First-principles data

crystal & symmetry & functional & density [g/cm³] & energy above competing phases [meV/atom] & cohesive energy [eV/atom] \\
\hline
Ca3ScPS3 & P4/mmm & DFT-r2SCAN & 2.77 & 77 & 5.01 \\